First-principles data

W3MoSe6Te2 (space group Pm), -1.6% biaxial strain in the (001) plane
functional: HSE06@PBE
computed smallest direct gap: 1.317 eV

tetragonal AlBAs2 (space group #115)
functional: GW (G0W0 from PBE)
computed smallest direct gap: 1.281 eV